Calculated properties

According to DFT (r2SCAN), Ge3Se2S [C2/m] has a S 3p-band center vs. EF (occupied states) of -4.24 eV.

According to DFT (r2SCAN), a pair made of S replacing As and Si replacing Ga in CuAu-I ordered InGaAs2 (ordered alloy) has a pairing energy for (S_{As}–Si_{Ga})[+2] from S_{As}[+1] + Si_{Ga}[+1] (> 0 is attractive) of -0.51 eV.

According to DFT (r2SCAN), SrRh2Ga2 [P4/nmm] has an imaginary dielectric function ε2 (interband only) at 3 eV of 8.9 and an imaginary dielectric function ε2 (interband only) at 5 eV of 3.7.

According to DFT (r2SCAN), LaCuAl3 [I-4m2] has a ⟨V_Bader⟩(La) of 23.2 Å3, a ⟨V_Bader⟩(Cu) of 21.0 Å3 and a ⟨V_Bader⟩(Al) of 18.5 Å3.

According to DFT (r2SCAN), LaY7O12 [C2/c] (remark: without LO-TO splitting) has a highest phonon wavenumber at q = 0 (without LO–TO splitting) of 588 cm⁻¹.

According to hybrid DFT (HSE06), CsAgVBr6 [C2] has a calculated smallest direct band-gap energy Eg,dir of 1.27 eV.

At the DFT (PBEsol) level, Y8P4Te3Se [Imm2] shows a cell volume per atom of 24.4 A^3/atom.

According to DFT (r2SCAN), a CsTh2(PO4)3(110) slab [C2/c] (outermost layer O (out of PO), subsurface 2 O, Cs, P (out of PO) and O) has an outward relaxation of surface O atoms relative to the slab center of -0.04 Å.

According to r²SCAN+rVV10, C2H4BrN3 [P21/c] has a bromine electric field gradient (Vzz) of 5.65 ×10²¹ V/m², an EFG asymmetry parameter η at the Br site of 0.68, a magnitude of the Br quadrupole coupling constant of 42.1 MHz and a highest zero-field quadrupole resonance frequency of the Br nuclei of 22.6 MHz.

According to r²SCAN+U, Ni3Cr10O18 [P-3] has a cell volume per atom of 9.7 A^3/atom.

According to DFT (r2SCAN), CoRhSb2 [P-3m1] has a ρλ along the worst axis of 17.8 ×10⁻¹⁶ Ω m².

According to r²SCAN+rVV10, TaNbGe2As6 [P2/m] has a cell volume per atom of 20.3 A^3/atom.

According to r²SCAN+rVV10, NiOF3 [C2/m] (uniaxial [010] strain of -2.4%, laterally clamped) has a largest on-site spin moment of 2.042 μ_B and a uniaxial tensile stress (negative in compression) of -3.151 GPa.

At the DD-r²SCANH level, BaAg2C2O6 [P-3] shows a calculated band gap of 5.59 eV.

According to r²SCAN+rVV10, a P6/mmm LaGa2(10-11)/R-3m Bi(0001) junction has a separation work of 0.90 J m⁻², a d_min (film–substrate) of 2.84 Å and an interfacial contact potential of -0.44 eV.

At the r²SCAN+rVV10 level, C7H5O2Cl [P21] shows a C 2p orbital occupancy per atom of 2.7, a carbon 2p band centre (filled states only, valence band top at zero) of -5.17 eV, a H 1s orbital occupancy per atom of 0.6, a hydrogen 1s band centre (filled states only, valence band top at zero) of -6.33 eV, an O 2p orbital occupancy per atom of 4.6 and an oxygen 2p band centre (filled states only, valence band top at zero) of -4.26 eV.

According to DFT (r2SCAN), Ni4Zn9 [I-43m] has a N(EF) of 0.57 per eV per atom.

According to r²SCAN+rVV10, BaPdCl4 [Pbcn] has a barium electric field gradient (Vzz) of -3.44 ×10²¹ V/m², an EFG asymmetry parameter η at the Ba site of 0.89, a magnitude of the Ba quadrupole coupling constant of 19.6 MHz and a highest zero-field quadrupole resonance frequency of the Ba nuclei of 11.0 MHz.

According to DFT (r2SCAN), Ti4AuGeC2 [P-6m2] has a ⟨V_Bader⟩(Ti) of 9.3 Å3, a ⟨V_Bader⟩(Au) of 23.7 Å3, a ⟨V_Bader⟩(Ge) of 21.5 Å3 and a ⟨V_Bader⟩(C) of 13.1 Å3.

According to hybrid DFT (HSE06), lithium hydrogen selenide [Cc] (-0.8% [001] uniaxial strain) has a cell parameter a of 5.879 Å, a cell parameter along the b axis of 5.883 Å, a c of 6.345 Å, a crystal density of 2.635 g/cm^3, a mean nearest-neighbour distance of 1.846 Å and a minimum first-shell coordination distance d_min of H of 1.467 Å.

According to DFT (r2SCAN), CoSc2RhTe2 [Pm] has an energy above the convex hull of 107 meV atom⁻¹, an atomization energy per atom of 4.77 eV/atom, a crystal density of 7.22 g/cm^3 and an energy of formation including the spin-orbit interaction of -0.966 eV/atom.

At the DFT (r2SCAN) level, a silica(111) slab [Fd-3m] (remark: may be polar) shows an E_surf of 2.57 J m⁻². In the lab, SiO2 (phase not stated) shows a mean surface energy of 0.307 J/m² (silica).

According to HSE06+D3, Cu2SnTeSe2 [Cmc21] has an ω_max(Γ) in HSE06 without LO-TO splitting of 259 cm⁻¹, a HSE06 intensity of the strongest IR band as a share of the total IR intensity of 25 %, an integrated molar absorption coefficient of the strongest IR line at the HSE06 level of 129 km/mol per formula unit, a HSE06 total integrated infrared absorption intensity per unit volume of 3.64 km/mol per Å³ and a HSE06 frequency of the most intense IR mode of 180 cm⁻¹.

At the hybrid DFT (HSE06) level, Li6OF4 [Cmcm] shows a calculated band gap of 6.27 eV.